First-principles data

[PBE] Nb5MoC3As3 (#156): cell volume (Z = 1) = 171.0 Å³
[r2SCAN+rVV10] La2Cu2I (#187): cell volume (Z = 1) = 135.4 Å³
[PET-OMat-S (machine-learned potential)] Ca2Pd3Au (#166): cell volume (hexagonal axes) = 357.9 Å³, number of atoms in the cell = 18
[r2SCAN] Li4B2O5 (#15): cell volume (44 atoms) = 387.6 Å³, volume per atom = 8.810 Å³
[PET-OMat-S (machine-learned potential)] Cu2RhAl3 (#65): cell volume (12 atoms) = 160.5 Å³
[HSE06] W5Pt (#65): cell volume = 188.9 Å³, number of formula units Z = 2
[r2SCAN] In3As2Sb (#156): cell volume = 184.4 Å³, number of atoms in the cell = 6
[PBEsol] MnNi5Al (#123) (remark: not the ground state): cell volume = 82.31 Å³, number of formula units Z = 1